DFT results

We ran r²SCAN shifted to the HSE06 gap on Na<sub>3</sub>PdCr<sub>2</sub>S<sub>6</sub> (C2/m) and found that its calculated absorption onset relative to the band gap is 0.13 eV, its E<sub>onset</sub> (direct absorption, α = 10/μm) is 1.60 eV and its ideal solar cell efficiency for a 0.5 μm thick absorber with direct absorption only is 23.0 %.
When Sr<sub>2</sub>MnHfSe<sub>5</sub> (Cmc2<sub>1</sub>) is calculated with r²SCAN+rVV10 shifted to the HSE06 gap, the calculated absorption onset relative to the band gap is 0.34 eV, the E<sub>onset</sub> (direct absorption, α = 10/μm) is 2.55 eV, the absorption coefficient at 589 nm from direct transitions is 1.3 per μm and the ideal solar cell efficiency for a 0.5 μm thick absorber with direct absorption only is 20.2 %.
When KAuBr<sub>4</sub> (P2<sub>1</sub>/c) is calculated with r²SCAN+rVV10 shifted to the HSE06 gap, the calculated absorption onset relative to the band gap is 0.45 eV, the E<sub>onset</sub> (direct absorption, α = 10/μm) is 2.49 eV, the absorption coefficient at 589 nm from direct transitions is 0.48 per μm and the ideal solar cell efficiency for a 0.5 μm thick absorber with direct absorption only is 16.9 %.
When Tl2CeUS4 (P2/m) is calculated with r²SCAN+rVV10 shifted to the HSE06 gap, the calculated absorption onset relative to the band gap is 0.10 eV, the E<sub>onset</sub> (direct absorption, α = 10/μm) is 1.65 eV, the absorption coefficient at 589 nm from direct transitions is 19 per μm and the ideal solar cell efficiency for a 0.5 μm thick absorber with direct absorption only is 29.3 %.
We ran r²SCAN shifted to the HSE06 gap + SOC on Cs<sub>3</sub>Pb<sub>2</sub>Br<sub>3</sub>Cl<sub>4</sub> (Immm) and found that its calculated absorption onset relative to the band gap is 0.00 eV, its E<sub>onset</sub> (direct absorption, α = 10/μm) is 3.11 eV, its absorption coefficient at 589 nm from direct transitions is 2.8 per μm and its ideal solar cell efficiency for a 0.5 μm thick absorber with direct absorption only is 25.0 %.
We ran r²SCAN+rVV10 shifted to the HSE06 gap on RbScGeSe<sub>3</sub> (P2<sub>1</sub>/m) and found that its calculated absorption onset relative to the band gap is 0.12 eV, its E<sub>onset</sub> (direct absorption, α = 10/μm) is 2.23 eV, its absorption coefficient at 589 nm from direct transitions is 5.5 per μm and its ideal solar cell efficiency for a 0.5 μm thick absorber with direct absorption only is 27.0 %.
We ran r²SCAN+U shifted to the HSE06 gap on NiCr<sub>2</sub>O<sub>6</sub> (P-1) and found that its calculated absorption onset relative to the band gap is 0.09 eV, its E<sub>onset</sub> (direct absorption, α = 10/μm) is 3.28 eV, its absorption coefficient at 589 nm from direct transitions is 0.00 per μm and its ideal solar cell efficiency for a 0.5 μm thick absorber with direct absorption only is 9.9 %.
We ran r²SCAN shifted to the HSE06 gap on Na3Pb2NpS6 (C2/m) and found that its calculated absorption onset relative to the band gap is 0.04 eV, its E<sub>onset</sub> (direct absorption, α = 10/μm) is 2.25 eV, its absorption coefficient at 589 nm from direct transitions is 7.4 per μm and its ideal solar cell efficiency for a 0.5 μm thick absorber with direct absorption only is 32.2 %.